Within hybrid DFT (HSE06), the silicon-hydrogen pair (Si_As–Hᵢ) in zinc-blende gallium monoarsenide (remark: shallow levels aren't counted) is found to have a q (only stable state) of 0 e.

The gallium-phosphorus pair (GaSi–PSi) in diamond cubic elemental silicon (Fd-3m) was studied in hybrid DFT (HSE06) (remark: shallow levels aren't counted), where its q (only stable state) equals 0 e.

The boron-carbon pair (BSi–CSi) in zinc-blende Si₀.₅Ge₀.₅ (modeled as an ordered alloy) was studied in hybrid DFT (HSE06) (remark: B_Si–C_Si(-1) can rearrange into a lower defect; shallow levels aren't counted), where its q (only stable state) equals -1 e.